DFT results

* Ca2Ag3Sn (Fmmm, #69): DFT-r2SCAN states at the Fermi level per eV per atom of its element (Ca 3d) 0.29, states at the Fermi level per eV per atom of its element (Ag 4d) 0.035, states at the Fermi level per eV per atom of its element (Sn 5s) 0.038, states at the Fermi level per eV per atom of its element (Sn 5p) 0.62
* Y2InBi (Cmcm, #63): r2SCAN+rVV10 states at Fermi level with spin-orbit coupling 0.49 per eV per atom
* CuC4N10H10Br2 (P-1, #2): r2SCAN+rVV10 net magnetic moment 0.04 μB per atom
* (0001)-oriented PdW2N3 surface (P-6m2, #187): DFT-r2SCAN surface energy 2.14 J/m²
* Sr2IrCuIn4 (Amm2, #38): DFT-r2SCAN resistivity times mean free path along worst axis 24.9 ×10⁻¹⁶ Ω m²
* CaYbH2Cl2 (P4mm), at 600 K: DFT-r2SCAN median speed (heat carriers along the best direction) 1.6 km/s, median lifetime (heat carriers along the best direction) 2.6 ps
* Eu3Pt7B2 (R-3m, #166): DFT-r2SCAN log moment slope with log volume 0.06, hydrostatic bulk modulus 153 GPa
* Hf3Ni6Zn2Ga (Immm, #71): DFT-HSE06 calculated band gap 0.00 eV
* SnO2, interstitial vanadium diffusion, rutile, q = +3, unpaired electrons: 2: RPA+ on HSE06's orbitals (remark: this method missed its lab check) migration barrier (along [0 0 1]) 0.85 eV
* RbErS2 (R-3m), at 2 GPa: DFT-PBEsol calculated band gap 0.00 eV
* LaCrFeC2 (I-4m2, #119): DFT-r2SCAN permittivity at 633 nm (ε1) -0.25, permittivity at 633 nm (ε2) 17
* Cu2In2TeS3 (C2), interstitial H, in the growth that favours it most: r2SCAN with HSE06 band edges (remark: further charges may be stable) formation energy with Fermi level in mid gap 1.33 eV
* La5Sn4 (Pnma, #62): DFT-r2SCAN net spin moment (with spin-orbit coupling) 0.86 μB per formula unit
* Ba7Bi4O (C2/m, #12): r2SCAN+rVV10 field gradient Vzz (O) -4.14 ×10²¹ V/m², field gradient's asymmetry (O) 0.11, quadrupole coupling size (O) 2.56 MHz, highest NQR line (O) 0.768 MHz
* CaAgMgF6 (P4_2nm, #102): DFT-r2SCAN electron density of states mass 24 m_e, effective density of conduction states at 300 K 2.9e+21 per cm³, distance to the next conduction band of its spin 0.00 eV, hole density of states mass 35 m_e, effective density of valence states at 300 K 5.3e+21 per cm³, distance to the next valence band of its spin 0.00 eV
* SrAlB3O7 (Cmme, #67), at 300 kelvin: DFT-r2SCAN frequency below which heat is carried in 100 nm grains (50%) 185 cm-1, frequency below which heat is carried in 100 nm grains (90%) 519 cm-1